{"formula": "hexagonal In2Bi3Sb", "sg": "P-6m2", "xc": "PBEsol", "cell volume per atom [Å^3/atom]": 29}
{"formula": "tetragonal ScMnSi", "sg": "P4/nmm", "xc": "LDA", "cell volume per atom [Å^3/atom]": 15}